Simulation summary

DFT-r2SCAN run on Ru₂WAl (space group P4/mmm) finished: interband ε2 (0.5 eV) = 20, interband ε2 (0.75 eV) = 9.8, interband ε2 (1 eV) = 7.5, interband ε2 (1.25 eV) = 11, interband ε2 (1.5 eV) = 21, interband ε2 (2 eV) = 27
DFT-r2SCAN run on La₂NiPt₃Si₄ (space group P4̄m2) finished: interband ε2 (3 eV) = 11, interband ε2 (5 eV) = 8.9
DFT-r2SCAN run on Sr2ZrPt4Sn3 (space group P-4m2) finished: interband ε2 (0.5 eV) = 67, interband ε2 (0.75 eV) = 32, interband ε2 (1 eV) = 31, interband ε2 (1.25 eV) = 23, interband ε2 (1.5 eV) = 24, interband ε2 (2 eV) = 9.9
DFT-r2SCAN run on MoPd₃Pt₃ (space group P6₃/m) finished: interband ε2 (0.5 eV) = 133, interband ε2 (0.75 eV) = 126, interband ε2 (1 eV) = 87, interband ε2 (1.25 eV) = 60, interband ε2 (1.5 eV) = 50, interband ε2 (2 eV) = 34
DFT-r2SCAN run on LaAg₃Zn₂ (space group Cmcm) finished: interband ε2 (0.5 eV) = 87, interband ε2 (0.75 eV) = 57, interband ε2 (1 eV) = 51, interband ε2 (1.25 eV) = 30, interband ε2 (1.5 eV) = 24, interband ε2 (2 eV) = 18
DFT-r2SCAN run on SrPd4Zn2Al (space group R-3m) finished: interband ε2 (3 eV) = 6.9, interband ε2 (5 eV) = 4.4
DFT-r2SCAN run on YIr₄Si₂ (space group P4₂/mnm) finished: interband ε2 (0.5 eV) = 28, interband ε2 (0.75 eV) = 22, interband ε2 (1 eV) = 21, interband ε2 (1.25 eV) = 20, interband ε2 (1.5 eV) = 23, interband ε2 (2 eV) = 22
r2SCAN+rVV10 run on PdAu2Te4 (space group Imma) finished: interband ε2 (3 eV) = 8.3, interband ε2 (5 eV) = 7.4